## ZnTe, +1% biaxial strain in the (111) plane, other dimensions held
bond-order (force field) results
strain energy: 2.197 meV/atom
average in-plane stress (tensile positive): 1.232 GPa

## TiCuBe2 [P4/mmm]
r²SCAN+rVV10 results
mass density: 4.85 g/cm3
cohesion energy: 4.31 eV atom⁻¹
DOS at the Fermi level: 0.392 per eV per atom

## PdTe2 [P-3m1], -1.2% biaxial strain in the (0001) plane
DFT (PBE) results
lowest ω$_{opt}$(Γ) (< 0 if imaginary): 79.46 cm^-1

## K4Br3Cl [Pm-3m]
DFT (PBE) results
directionally averaged hole effective mass (harmonic mean): 1.465 m₀
alloy formation enthalpy from the Fm$\bar{3}$m parent compounds KCl and KBr: 6.509 meV/atom

## CaTaP$_2$ [P6$_3$/mmc, hexagonal]
DFT (PBE) results
mass density: 6.07 g/cm3
energy relative to competing phases: 117 meV/atom
cohesion energy: 5.17 eV atom⁻¹
DOS at the Fermi level: 0.71 per eV per atom

## LiAlP2S6 [C2/c]
r²SCAN+rVV10 results
mass density: 2.34 g/cm3
energy relative to competing phases: -19 meV/atom
cohesion energy: 3.86 eV atom⁻¹

## α-BaZn$_2$P$_2$
r2SCAN meta-GGA results
high-frequency dielectric constant ε$_∞$ (r2SCAN): 10.97

## Li3Sb [Fm-3m], +5.4% shear strain between [001] and [110]
GLLB-SC results
directionally averaged hole effective mass (harmonic mean): 0.325 m₀

## RbKCu$_4$Si$_2$ [P$\bar{6}$m2, hexagonal]
r2SCAN meta-GGA results
calculated bandgap energy: 0.00 eV

## GaBr$_2$O$_4$(ClO$_2$) [P1, triclinic]
r2SCAN meta-GGA results
remark: without LO-TO splitting
highest optical phonon frequency at Γ: 824 cm^-1

## AgCuAl [P3m1, trigonal], on the lattice of NiCuAl
DFT (PBEsol) results
density of electronic states g(E) within roughly 0.2 eV on either side of the Fermi level: 0.257 states/eV per atom
average electron speed at the Fermi level: 9.435 10⁵ m/s
direction-averaged ω$_p$: 7.859 eV
basal-plane Drude plasma energy ħω_p: 7.414 eV
Drude plasma energy ħω_p along the c axis: 8.681 eV
ρ × λ (directional average): 8.679 10⁻¹⁶ Ω m²

## YCdIn$_2$ [P4/mmm, tetragonal]
r2SCAN meta-GGA results
magnetization M: 0.00 Bohr magnetons per atom

## cotunnite-type SnCl$_2$
optB86b-vdW results
E$_{form}$: -1.22 eV atom⁻¹
expt.: formation enthalpy = -325 kJ/mol, or -1.12 eV/atom (298 K)

## Li$_{10}$Hg$_2$O$_7$ [Fmm2, orthorhombic]
r2SCAN meta-GGA results
calculated bandgap energy: 2.52 eV

## Ca(ClO2)2 [Ccce]
r2SCAN meta-GGA results
E$_{form}$: -0.93 eV atom⁻¹
expt.: Ca(ClO2)2 (phase not stated): formation enthalpy = -162.1 kcal/mol (298 K)

## MgIn2Te4 [I-4]
rev-vdW-DF2 results
magnetization M: 0.00 Bohr magnetons per atom

## CsZnBi [P63/mmc]
r²SCAN+rVV10 results
mass density: 5.90 g/cm3
energy relative to competing phases: -20 meV/atom
cohesion energy: 2.05 eV atom⁻¹
DOS at the Fermi level: 0.02 per eV per atom

## GaSn$_2$Br$_5$ [P$\bar{1}$, triclinic]
r²SCAN+rVV10 with independent particles and HSE06's gap, where absorption reaches 1 per μm results
remark: by direct transitions alone, 0.17 eV above the indirect gap
optical absorption edge taken at α = 1 μm⁻¹: 3.28 eV

## RbGaSb$_2$ [P2$_1$/m, monoclinic]
HSE06 hybrid DFT results
calculated bandgap energy: 0.54 eV

## AgMnF3 [R-3c]
r2SCAN meta-GGA results
mass density: 5.42 g/cm3
energy relative to competing phases: 73 meV/atom
cohesion energy: 3.95 eV atom⁻¹

## elpasolite Cs$_2$NaYBr$_6$ [Fm$\bar{3}$m, cubic]
r²SCAN+rVV10 results
mass density: 4.04 g/cm3
cohesion energy: 3.70 eV atom⁻¹
expt.: Cs2NaYBr6 (Fm-3m): density = 3.9 g/cm³ (Ce-doped)

## BeMnWBr$_7$ [C222$_1$, orthorhombic]
r²SCAN+U+rVV10 results
maximum atomic magnetic moment μ$_{max}$: 4.52 Bohr magnetons
magnetisation μ$_{0M}$: 0.00 T

## Hf$_4$Nb$_3$H [I$\bar{4}$m2, tetragonal]
r2SCAN meta-GGA results
magnetization M: 0.00 Bohr magnetons per atom

## SrNiTeO$_6$ [P312, trigonal]
r²SCAN+U results
volume: 13.2 Å^3/atom